Computed values

With PET-OMat-S (machine-learned potential), we obtain for TiTa5Ge3 (R3) (+1.6% biaxial strain in the (0001) plane) a cell volume per atom of 18.5 A^3/atom.

Calculations on TaNbV2N4 (Pmm2) with HSE12s yield a cell volume per atom of 9.5 A^3/atom.

With DFT (r2SCAN), we obtain for Ag12Zn3In (P4/mmm) a cell volume per atom of 16.9 A^3/atom.

Calculations on Rb2WBr5Cl (Fmm2) with r2SCAN+U+rVV10 yield a cell volume per atom of 31.2 A^3/atom.

With MS2, we obtain for Zr2MoPd (Fm-3m) a cell volume per atom of 18.1 A^3/atom.

Calculations on Zn2GeSe4 (I-42m) with r2SCAN+rVV10 yield a cell volume per atom of 24.0 A^3/atom.

With r2SCAN+rVV10, we obtain for FeSc2RuTe6 (Pm) a cell volume per atom of 25.7 A^3/atom.

Calculations on Li3NbO3 (Pmn21) with DFT (r2SCAN) yield a cell volume per atom of 9.1 A^3/atom.

Calculations on LaTeCl (P4/nmm) with DFT (r2SCAN) yield a cell volume per atom of 28.8 A^3/atom.

Calculations on MnCo4Te6 (R-3) (-2% biaxial strain in the (0001) plane) with DFT-PBEsol (remark: not the ground state) yield a cell volume per atom of 18.3 A^3/atom.

Calculations on Hf6PtSb2 (P-62m) with DFT (r2SCAN) yield a cell volume per atom of 21.2 A^3/atom.

With hybrid DFT (HSE06), we obtain for Mn2CoAl (F-43m) (remark: doubtful: the run may have ended in a false, metastable or unconverged electronic or spin state) a cell volume per atom of 13.2 A^3/atom.

Calculations on Li2AgZn (P4/mmm) (at 6 GPa) with hybrid DFT (HSE06) yield a cell volume per atom of 13.8 A^3/atom.

With r2SCAN+U, we obtain for MgCr3O9 (Cc) a cell volume per atom of 15.3 A^3/atom.

Calculations on K2SnF4 (Fdd2) with DFT (r2SCAN) yield a cell volume per atom of 20.4 A^3/atom.

Calculations on Cs2NbI4Br2 (I4/mmm) with r2SCAN+rVV10 yield a cell volume per atom of 39.9 A^3/atom.

Calculations on Li3TlIn2O6 (C2/m) with DFT (r2SCAN) yield a cell volume per atom of 11.2 A^3/atom.

With r2SCAN+rVV10, we obtain for C12H12N2O2S2Zn (Fdd2) a cell volume per atom of 10.1 A^3/atom.

With DFT (r2SCAN), we obtain for Mg3ZnSn2 (Ibam) a cell volume per atom of 22.7 A^3/atom.

Calculations on WReSSe3 (Pmn21) with rVV10 yield a cell volume per atom of 20.5 A^3/atom.

With PET-OMat-S (machine-learned potential), we obtain for Ta2AsP (Imm2) (3 + 3 superlattice) a cell volume per atom of 16.8 A^3/atom.

Calculations on HgMgSeTe (R3m) with PET-OMat-S (machine-learned potential) yield a cell volume per atom of 32.4 A^3/atom.

Calculations on BaAuNiGa (R3m) with DFT (r2SCAN) yield a cell volume per atom of 23.7 A^3/atom.

With r2SCAN+rVV10, we obtain for Y2NiZnSi2 (Pmm2) (at 10 GPa) a cell volume per atom of 17.0 A^3/atom.